Al₆Zr (Fm-3m) by r2SCAN -> volume of the conventional unit cell (Z = 4) 520.4 Å³
GeSiO4 (P2) by MACE-MPA-0+D3(BJ) (machine-learned potential) -> volume of the conventional unit cell 237.9 Å³, number of formula units Z 3
PbTlLiF₆ (P312) by r2SCAN -> volume of the conventional unit cell (Z = 1) 138.0 Å³
ZnAg₆ (C2/m) by MACE-MPA-0 (machine-learned potential) -> volume of the conventional unit cell 245.9 Å³, number of formula units Z 2, volume per atom 17.57 Å³
Pt₄Ti₄Ge₃Si (Pmm2) by PET-OMat-S (machine-learned potential) -> volume of the conventional unit cell 212.2 Å³, number of formula units Z 1
Te₄As₃PI₄ (P3m1) by r²SCAN+D3(BJ) -> volume of the conventional unit cell 376.7 Å³, number of formula units Z 1
Ca2Zn2SiGe (C2/m) by HSE06 -> volume of the conventional unit cell 520.7 Å³, number of atoms in the cell 24
zinc-blende GaN (F-43m) by LAK -> volume of the conventional unit cell 94.36 Å³, number of formula units Z 4
LiGe₃N₄ (Imm2) by r²SCAN+rVV10 -> volume of the conventional unit cell 410.6 Å³, number of formula units Z 4
TeSeO4 (Pmmn) by rev-vdW-DF2 -> volume of the conventional unit cell 185.5 Å³, number of atoms in the cell 12
Sn₂Au (Fm-3m) by PBEsol -> volume of the conventional unit cell (12 atoms) 298.0 Å³
PtCu (Pmma) by SevenNet-l3i5 (machine-learned potential) -> volume of the conventional unit cell (4 atoms) 55.28 Å³, volume per atom 13.82 Å³
Pt₈Zr (I4/mmm) by BEEF-vdW -> volume of the conventional unit cell (18 atoms) 293.9 Å³, volume per atom 16.33 Å³
Ga₂CuS₃Br (Cm) by PBEsol -> volume of the conventional unit cell 295.6 Å³, number of atoms in the cell 14
Mo₃Ni₂O₈ (P6₃mc) by BEEF-vdW -> volume of the conventional unit cell (26 atoms) 292.5 Å³, volume per atom 11.25 Å³
Al₂InAsSb₂ (Cm) by MACE-MPA-0 (machine-learned potential) -> volume of the conventional unit cell 352.1 Å³, number of atoms in the cell 12